Calculated properties

| compound | symmetry | theory | E_vac − E_VBM [eV] |
|---|---|---|---|
| MnLa4OS6 (10-10) | P6_3mc, hexagonal | r2SCAN | 5.5 |